With DFT (r2SCAN), we obtain for Cu2 Rh4 Sr3 (C2/m, No. 12) a volume of the unit cell (18 atoms) of 388.8 Å³. Calculations on O2 Sn1 (Fd-3m, No. 227) with DFT-PBE yield a conventional cell volume of 731.4 Å³ and a number of formula units Z of 8. With DFT (r2SCAN), we obtain for As2 O8 Pb1 Ra2 (R-3m, No. 166) a unit cell volume (hexagonal axes) of 631.4 Å³ and a number of formula units Z of 3. With DFT (r2SCAN), we obtain for H1 Pd1 (P6$_{3}$/mmc, No. 194) a unit cell volume of 34.64 Å³ and a number of atoms in the cell of 4.